First-principles data

When Ge3 Rh2 Zn1 [Fmm2] is calculated with PET-MAD-S 1.6 (machine-learned potential), the unit cell volume (24 atoms) is 373.7 Å³. We ran r2SCAN meta-GGA on Si1 V4 [R3̄] and found that its unit cell volume (hexagonal axes, Z = 24) is 1544 Å³. We ran r2SCAN+rVV10 on Co2 Fe1 Ru1 S5 [I4̄] and found that its unit cell volume is 2248 Å³ and its number of formula units Z is 16. When O5 Sc2 Sr2 [C2/m] is calculated with r2SCAN meta-GGA, the unit cell volume is 252.0 Å³ and the number of formula units Z is 2. When AuAg3 [P-6m2] is calculated with DFT-LDA, the unit cell volume (4 atoms) is 65.08 Å³. When Ge3 La4 Si1 Zn4 [C2] is calculated with HSE06 hybrid DFT, the unit cell volume (24 atoms) is 552.8 Å³. When Bi1 Ni6 Sc1 [P4/mmm] is calculated with SevenNet-l3i5 (machine-learned potential), the unit cell volume (8 atoms) is 107.5 Å³. When Ga1 W3 [Pm3̄n] is calculated with DFT (PBEsol), the unit cell volume (Z = 2) is 121.4 Å³. We ran PET-OMat-S (machine-learned potential) on NiAuBi2 [P-3m1] and found that its unit cell volume is 92.36 Å³ and its number of formula units Z is 1. We ran vdW-DF3-opt1 on Mo2 Ta1 Ti2 W1 [P4/mmm] and found that its unit cell volume (Z = 1) is 94.68 Å³. When Co1 Ge2 Ir1 [Pmn2₁] is calculated with HSE06 hybrid DFT (remark: doubtful: it relaxed to a cell whose proportions differ from the given one's by over 8%), the unit cell volume is 111.7 Å³, the number of atoms in the cell is 8 and the volume per atom is 13.96 Å³. When Ga1 In1 Sc1 Zr3 [P3m1] is calculated with MACE-MPA-0 (machine-learned potential), the unit cell volume is 128.2 Å³ and the number of formula units Z is 1. We ran r2SCAN meta-GGA on Li6Si2O7 [P-421m] and found that its unit cell volume is 285.9 Å³ and its number of formula units Z is 2. We ran PET-OMAD-S (machine-learned potential) on Ba4 Ga6 Pb1 Pt4 Sn1 [P1] and found that its unit cell volume is 383.6 Å³, its number of formula units Z is 1 and its volume per atom is 23.98 Å³. We ran DFT (PBEsol) on Hg7 N6 Ti10 [R3m] and found that its unit cell volume (hexagonal axes, 69 atoms) is 981.2 Å³ and its volume per atom is 14.22 Å³. When Mo4S7Te [R3m] is calculated with BLYP, the unit cell volume (hexagonal axes) is 756.1 Å³ and the number of formula units Z is 3. We ran DFT (PBEsol) on Ta2VIr3Rh3Zn3 [Imm2] and found that its unit cell volume (Z = 2) is 337.9 Å³. We ran r2SCAN meta-GGA on Cs1 H1 P1 [C2/m] and found that its unit cell volume (Z = 4) is 331.7 Å³ and its volume per atom is 27.65 Å³. We ran r2SCAN+rVV10 on Ba3 Bi4 In4 [Immm] and found that its unit cell volume is 771.5 Å³, its number of formula units Z is 2 and its volume per atom is 35.07 Å³. When Ga1 In1 Sb2 [P3m1] is calculated with DFT-LDA, the unit cell volume is 124.2 Å³ and the number of formula units Z is 1. When Ti2RuMoN2 [Imm2] is calculated with DFT (PBEsol), the unit cell volume (12 atoms) is 136.5 Å³ and the volume per atom is 11.38 Å³. When Hf2 Nb3 Pt1 [R3̄m] is calculated with HSE06 hybrid DFT, the unit cell volume (hexagonal axes) is 340.8 Å³ and the number of atoms in the cell is 18. We ran r2SCAN+D3(BJ) on Al2 In1 Se3 [C2/m] and found that its unit cell volume is 641.8 Å³ and its number of formula units Z is 4. When Cd3 Cl1 Na4 O12 V3 [P4̄3n] is calculated with r2SCAN meta-GGA, the unit cell volume (Z = 2) is 858.8 Å³. When Co1 Si1 Zn2 [P2₁] is calculated with r2SCAN meta-GGA, the unit cell volume (80 atoms) is 982.4 Å³. We ran r2SCAN+rVV10 on monoclinic As₂Se₃ [P2₁/c] and found that its unit cell volume (20 atoms) is 523.0 Å³. We ran r2SCAN meta-GGA on Ce1 Sc1 Si1 [I4/mmm] and found that its unit cell volume is 296.9 Å³, its number of atoms in the cell is 12 and its volume per atom is 24.74 Å³. We ran MACE-MPA-0 (machine-learned potential) on O6 Sn1 Sr2 Zr1 [P4/mcc] and found that its unit cell volume (20 atoms) is 281.4 Å³ and its volume per atom is 14.07 Å³. We ran DFT (PBEsol) on Bi1 Fr2 H6 Rb1 [Fm3̄m] and found that its unit cell volume (Z = 4) is 942.1 Å³ and its volume per atom is 23.55 Å³. When HgZnSe2 [I-42d] is calculated with PET-OMAD-S (machine-learned potential), the unit cell volume (16 atoms) is 404.7 Å³. We ran DFT (PBEsol) on Br4 In1 Na1 Rb2 [P2/m] and found that its unit cell volume is 281.3 Å³, its number of formula units Z is 1 and its volume per atom is 35.16 Å³. We ran rVV10 on Au4 In1 Sb1 Sn2 [I4/mmm] and found that its unit cell volume is 396.4 Å³ and its number of formula units Z is 2.